Zn₂CdGe₃As₆ (C2) | PBEsol | volume of the conventional unit cell 558.0 Å³ | number of formula units Z 2 | volume per atom 23.25 Å³
YMn2Al10 (Cmcm) | r2SCAN | unit-cell volume (Z = 4) 837.2 Å³
MnP-type nickel monosilicide (Pnma) | MS-PBEl | unit-cell volume 94.62 Å³ | number of atoms in the cell 8 | volume per atom 11.83 Å³
Mg₂Zn₄S₃Te₃ (Cm) | PET-OMat-S+D3(BJ) (machine-learned potential) | unit cell volume (24 atoms) 596.1 Å³